First-principles data

compound & symmetry & functional & RI (long-wavelength limit) & high-frequency dielectric constant ε_∞ & n at 589 nm & zero-frequency electronic birefringence Δn(0) & Δn(589 nm) & V-number \\
\hline
orthorhombic PBr3 (phosphorus(III) bromide) & Pnma & r²SCAN+rVV10 shifted to the HSE06 gap & 2.01 & 4.02 & 2.08 & 0.213 & 0.242 & 19 \\